Compound, Space group, Functional, Result
K₃Ni(CO₃)(PO₄), No. 59, r2SCAN+U, electron density of states mass 30 m_e; effective density of conduction states at 300 K 4.1e+21 per cm³; distance to the next conduction band of its spin 0.00 eV; hole mass 15 m_e; hole density of states mass 12 m_e; effective density of valence states at 300 K 1.1e+21 per cm³
LiAm(CO₃)₂, No. 15, DFT-r2SCAN, electron density of states mass 8.5 m_e; effective density of conduction states at 300 K 6.2e+20 per cm³; distance to the next conduction band of its spin 0.00 eV; distance to the conduction bottom of the other spin 2.60 eV; hole mass 14 m_e; hole density of states mass 9.1 m_e